Compound	Symmetry	Theory	Volume [Å³/atom]
IrSeBr	Pmmn	r²SCAN+D3(BJ)	23.3
Cu2FeRh	I-4m2, tetragonal	r²SCAN	12.4